Calculated properties

Task: estimate the r²SCAN result for Zn2AuCu [I-4m2, #119].
Answer: zz component of the Cu electric-field-gradient tensor in its principal axis system -2.09 ×10²¹ V/m², quadrupole asymmetry parameter for copper 0.00, unsigned quadrupole coupling constant (QCC) of Cu 11.1 MHz and frequency of the uppermost Cu NQR line 5.57 MHz

Task: estimate the r²SCAN result for Ti4AlC2Sb [P-6m2].
Answer: zz component of the Al electric-field-gradient tensor in its principal axis system -4.69 ×10²¹ V/m², quadrupole asymmetry parameter for aluminum 0.00, unsigned quadrupole coupling constant (QCC) of Al 16.6 MHz, frequency of the uppermost Al NQR line 4.99 MHz, zz component of the C electric-field-gradient tensor in its principal axis system 0.19 ×10²¹ V/m² and quadrupole asymmetry parameter for carbon 0.00

Task: estimate the r2SCAN+rVV10 result for Rb11O5I [C2/m, #12].
Answer: zz component of the I electric-field-gradient tensor in its principal axis system 11.3 ×10²¹ V/m², quadrupole asymmetry parameter for iodine 0.64, unsigned quadrupole coupling constant (QCC) of I 188 MHz and frequency of the uppermost I NQR line 53.0 MHz

Q: What does r2SCAN+rVV10 give for ULa3Cs3S8 [R-3m, #166]?
A: The zz component of the Cs electric-field-gradient tensor in its principal axis system is -12.9 ×10²¹ V/m², the quadrupole asymmetry parameter for cesium is 0.31, the unsigned quadrupole coupling constant (QCC) of Cs is 1.07 MHz, the frequency of the uppermost Cs NQR line is 0.228 MHz, the zz component of the La electric-field-gradient tensor in its principal axis system is 8.70 ×10²¹ V/m² and the quadrupole asymmetry parameter for lanthanum is 0.16.